Computed values

r2SCAN+rVV10 predicts that the (10-1) surface of C3H6N7NaO2 (space group C2/c) (ending in half a plane of Na over N, from the bulk band edges) has a surface electron affinity of 1.98 eV. r2SCAN predicts that Y3RhPt2Zn2Sn (space group Amm2) has a wavelength (dip in reflectance) of 520 nm and a reflectance (dip in reflectance) of 44 %. r2SCAN+rVV10 predicts that cubic ZnS (110) on top of rhombohedral Ba2NF (10-14) has a work of separation of 1.02 J/m², a shortest distance across of 1.90 Å and an interface dipole of 3.66 eV. HSE06 with spin–orbit coupling gives electrons in the conduction band of Ba4Zr3TiO12 (space group P4/mmm) a Seebeck coefficient at 600 K (doping 1e+18 per cm³) of -531 μV/K, a Seebeck coefficient at 600 K (doping 1e+19 per cm³) of -333 μV/K and a Seebeck coefficient at 600 K (doping 1e+20 per cm³) of -139 μV/K. r2SCAN predicts that Y4NiTe3 (space group P2/c) has a bulk modulus of 56 GPa. r2SCAN predicts that MnNi4Ge (space group C2/m) has a quadrupole coupling size (Ge) of 6.56 MHz and a highest NQR line (Ge) of 1.08 MHz. r2SCAN with HSE06 band edges predicts that the oxygen vacancy (VO) in Fr2ZrW3O12 (space group C2) (site 4c at 0.13 0.69 0.69) (remark: further charges may be stable) has a unpaired electrons (charge +2) of 0.00 and a unpaired electrons (charge +1) of 1. r2SCAN+rVV10, from the optical spectrum predicts that Sr2Nb5O9 (space group P4/mmm) has a plasma energy of the free electrons of 3.12 eV. r2SCAN predicts that Ti4VB6 (space group Cmmm) has a plasma frequency of 3.50 eV, a rms Fermi velocity of 3.07 ×10⁵ m/s, a resistivity times mean free path of 13.5 ×10⁻¹⁶ Ω m², a lowest plasma frequency of 2.31 eV, a highest plasma frequency of 4.54 eV and a resistivity times mean free path along best axis of 8.08 ×10⁻¹⁶ Ω m². r2SCAN with HSE06 band edges predicts that oxygen on the fluorine site (OF) in Mg2(SeO3)F2 (space group Pnma) has an emission width at 300 K (electron capture at charge 0) of 0.71 eV. r2SCAN+rVV10 gives Na2NdAcTe4 (space group P2/m) a distance to the next valence band of 0.00 eV. r2SCAN+rVV10 gives Ba4Se3Br (space group I4/mmm) a colour CIELAB (L*) of 34, a colour CIELAB (a*) of -3, a colour CIELAB (b*) of -13 and a colour CIELAB (C*) of 13. HSE06 gives ordered Ga0.75Al0.25Se (space group P63mc) a calculated least direct gap of 2.09 eV and a calculated band gap with spin-orbit coupling of 1.81 eV. r2SCAN gives Zr2PtCu (space group Amm2) a bulk modulus of 150 GPa. r2SCAN+rVV10 gives a random solid solution of PbSe0.486Po0.514 (space group Fm-3m) a mixing energy of 27.1 meV/atom, an interaction parameter of 0.217 eV per shared site, a density of 8.93 g/cm³ and a volume above Vegard's law of 0.8 %. vdW-DF2 gives Sr2La2LiCuS2Te4 (space group Amm2) (1 + 1 superlattice) a calculated band gap of 1.01 eV.